DFT results

Calculations on orthorhombic Rb₂PdBr₃Cl [Amm2] with r2SCAN+rVV10 yield an energy above hull (E_hull) of 1 meV/atom, an atomisation energy per atom of 3.11 eV per atom and a crystal density of 3.79 g/cc.
With r2SCAN+rVV10, we obtain for cubic ordered Cd₀.₇₅Zn₀.₂₅Te [P4̄3m] an energy above hull (E_hull) of 8 meV/atom, an atomisation energy per atom of 2.47 eV per atom, a crystal density of 5.77 g/cc and a formation energy with SOC of -0.505 eV per atom.
With r2SCAN+rVV10, we obtain for triclinic C₁₉H₁₀AuClF₄NPS [P1̄] an energy above hull (E_hull) of 341 meV/atom, an atomisation energy per atom of 5.19 eV per atom, a crystal density of 2.27 g/cc and a formation energy with SOC of -0.187 eV per atom.
With r2SCAN+rVV10, we obtain for triclinic C₁₀H₁₀N₂O₈ [P1̄] an energy above hull (E_hull) of 169 meV/atom, an atomisation energy per atom of 5.04 eV per atom and a crystal density of 1.80 g/cc.
Calculations on Na3CeSc3Se8 [R-3m] with r2SCAN+rVV10 yield an energy above hull (E_hull) of 46 meV/atom, an atomisation energy per atom of 4.61 eV per atom and a crystal density of 4.39 g/cc.
With r2SCAN+rVV10, we obtain for C13H10BrNO [P21] an energy above hull (E_hull) of 253 meV/atom, an atomisation energy per atom of 5.16 eV per atom and a crystal density of 1.76 g/cc.
Calculations on monoclinic MgZn₂SeO₆ [C2/c] with r²SCAN yield an energy above hull (E_hull) of 79 meV/atom, an atomisation energy per atom of 3.94 eV per atom and a crystal density of 5.18 g/cc.
With r²SCAN, we obtain for trigonal MgInGaF₆ [P312] an energy above hull (E_hull) of 34 meV/atom, an atomisation energy per atom of 4.31 eV per atom and a crystal density of 3.80 g/cc.
With r²SCAN, we obtain for ScNpO4 [Cmmm] an energy above hull (E_hull) of 45 meV/atom, an atomisation energy per atom of 6.80 eV per atom, a crystal density of 7.22 g/cc and a formation energy with SOC of -3.533 eV per atom.
Calculations on trigonal Ba₂AlCr₂F₁₁ [P3₂] with r2SCAN+U yield an energy above hull (E_hull) of 31 meV/atom and a crystal density of 4.55 g/cc.
With r2SCAN+rVV10, we obtain for Cd2Zn2Te3Se [C2] an energy above hull (E_hull) of 23 meV/atom, an atomisation energy per atom of 2.61 eV per atom, a crystal density of 5.73 g/cc and a formation energy with SOC of -0.569 eV per atom.
Calculations on Pr4NS3Cl3 [P63mc] with r²SCAN (remark: 4f levels left out) yield an energy above hull (E_hull) of 0.0 meV/atom and a crystal density of 4.87 g/cc.